When the YAlSe3(2 0 -1) surface (space group Pm) (AlSe (out of AlSe2) termination above Se, from the bulk band edges) is calculated with HSE06 hybrid DFT, the conduction band minimum below the vacuum level is 4.25 eV.
We ran HSE06 hybrid DFT on the ordered In0.5Al0.5N(0 1 0) surface (space group Pna21) (N termination above InAl, from the bulk band edges) and found that its conduction band minimum below the vacuum level is 3.60 eV.
When the Zr3O3N2(0 1 0) surface (space group Cm) (Zr3O3N2 termination above Zr3O3N2, from the bulk band edges) is calculated with r2SCAN meta-GGA, the conduction band minimum below the vacuum level is 2.26 eV.
When the chalcopyrite copper aluminum disulfide(1 0 1) surface (space group I-42d) (Cu termination above S and Cu, from the bulk band edges) is calculated with HSE06 hybrid DFT, the conduction band minimum below the vacuum level is 2.98 eV.
When the (110) surface of NiCoCr4S8 (space group F-43m) (ending in NiCoCr2S4 over 2 S, from the bulk band edges) is calculated with r2SCAN meta-GGA, the conduction band minimum below the vacuum level is 5.42 eV.
When the (10-1) surface of NaCr3O8 (space group C2/m) (ending in 2 O over 2 O and Cr, from the bulk band edges) is calculated with r²SCAN+U, the conduction band minimum below the vacuum level is 5.60 eV.
We ran r2SCAN meta-GGA on the (110) surface of Ca2SnO4 (space group Pbam) (ending in Ca over O, from the bulk band edges) and found that its conduction band minimum below the vacuum level is 1.21 eV.
We ran r²SCAN+rVV10 on the (100) surface of Cs4Re6(CN)4S9 (space group P-1) (ending in 2 N over 2 Cs, from the bulk band edges) and found that its conduction band minimum below the vacuum level is 2.84 eV.